Computed values

Within r²SCAN+U+rVV10, C6H20CoN2O12 (P-1) is found to have a H–O nearest-neighbor distance of 0.97 Å, a N–H nearest-neighbor distance of 1.03 Å, a H–C nearest-neighbor distance of 1.09 Å, a C–O nearest-neighbor distance of 1.25 Å and a Co–O nearest-neighbor distance of 2.05 Å.

Within DFT (r2SCAN), ZrNb2C3(103) surface (Immm) is found to have an E_vac − EF of 3.40 eV.

Within r²SCAN+rVV10, C6H6IN (P32) is found to have a Vzz at the N nucleus of -8.23 ×10²¹ V/m², an asymmetry parameter of the electric field gradient at N of 0.31, an unsigned quadrupole coupling constant (QCC) of N of 4.07 MHz, a highest-frequency N NQR line of 3.36 MHz, a Vzz at the I nucleus of 103 ×10²¹ V/m² and an asymmetry parameter of the electric field gradient at I of 0.03.

Within HSE06+SOC, HfSnS3 (Pnma) is found to have an intrinsic carrier concentration at 900 K of 4.8e+15 per cm³.

Within r²SCAN+rVV10, Y5SiBi4 (I4/m) (remark: metallic, and in good metals electrons carry most of the heat) is found to have a K/G of 1.97, a vl of 3.78 km/s, a transverse speed of sound of 2.08 km/s, a Debye sound velocity vD of 2.32 km/s, a θ_Debye of 223 K and a lower limit of lattice thermal conductivity of 0.46 W/(m·K).

F on O's site in Mg2GeO4 (Pnma) (site 8d at 0.16 0.52 0.27) was studied in r²SCAN with HSE06 band edges (remark: further charges may be stable), where its luminescence band width at 300 K for capture of a hole by the defect with charge -1 equals 0.76 eV.

Within hybrid DFT (HSE06), Mg2Rh3In (Cmmm) is found to have an E_form of -0.69 eV atom⁻¹.

The Sb_Ga^{×} defect (site 2 of 6) in Ga6AlAsSb6 (R3m) (42-atom cell, from the pure elements) was studied in DFT (PBEsol), where its E_form equals 1.82 eV.

Within DFT (r2SCAN), Na3PO3S (R3c) is found to have a cell volume per atom of 14.9 Å³ per atom.

Within DFT (r2SCAN), Li6HfZr2N6 (P-31m) is found to have a Vzz at the Li nucleus of 0.015 ×10²¹ V/m², an asymmetry parameter of the electric field gradient at Li of 0.42, an unsigned quadrupole coupling constant (QCC) of Li of 0.014 MHz, a highest-frequency Li NQR line of 0.007 MHz, a Vzz at the Hf nucleus of 5.14 ×10²¹ V/m² and an asymmetry parameter of the electric field gradient at Hf of 0.00.

CsDyZnS3 (Cmcm) was studied in r²SCAN+rVV10, where its unsigned quadrupole coupling constant (QCC) of Zn equals 13.8 MHz and its highest-frequency Zn NQR line equals 4.15 MHz.

Within r²SCAN+rVV10, InIBr4 (C2/c) is found to have an In–Br nearest-neighbor distance of 2.68 Å and an I–Br nearest-neighbor distance of 2.71 Å.